Calculated properties

CaCd2SSe2 (Imm2); HISS+SOC; volume per atom: 29.3 Å^3/atom
IrAl6Ge2 (P-62m); DFT (r2SCAN); average Ir Bader charge: -5.15 e; average Al Bader charge: 1.62 e; average Ge Bader charge: -2.29 e